DFT results

Within HSE06, C28H32N2O4S4 (space group #2) is found to have a theoretical E_g of 4.52 eV.

Bi2Ca2O5 (space group #2) was studied in r2SCAN, where its theoretical E_g equals 3.09 eV.

Within HSE06+D3(BJ), Sb2S (space group P4/nmm) is found to have a theoretical E_g of 0.00 eV.

Within GW (G0W0@PBEsol), Ni4Ti3HfSi4 (space group #215) is found to have a theoretical E_g of 1.06 eV.

Ca4N2ClI (space group #187) was studied in GLLB-SC, where its theoretical E_g equals 4.55 eV.

Within HSE06, Cs20P6SI14 (space group #147) is found to have a theoretical E_g of 1.42 eV.

Within HSE06, Al2Mg2Te2S3 (space group #164) is found to have a theoretical E_g of 3.08 eV.

A chemically disordered alloy of Gd0.75Lu1.25O3 (space group #206) was studied in HSE06, where its theoretical E_g equals 5.18 eV.

Within PBEsol, ZnPb2CdO4 (space group #44) (P = 7.5 GPa) is found to have a theoretical E_g of 0.56 eV.

SnMo2C (space group #187) was studied in HSE06, where its theoretical E_g equals 0.00 eV.

Within r2SCAN, wurtzite CdSe (biaxially strained by -1% in the (10-10) plane) is found to have a theoretical E_g of 1.09 eV. When unstrained CdSe (P63mc) is measured, the band gap is 1.7 eV (bulk).

PuRhAcO6 (space group #149) was studied in HSE06, where its theoretical E_g equals 1.78 eV.